DFT results

Calculations on L21 Au2InY with GGA-PBEsol yield a unit cell volume of 326.0 Å³ and a number of formula units Z of 4.

With r²SCAN, we obtain for ZrIrPd2 (P4/mmm) a cell volume (4 atoms) of 63.20 Å³ and a volume per atom of 15.80 Å³.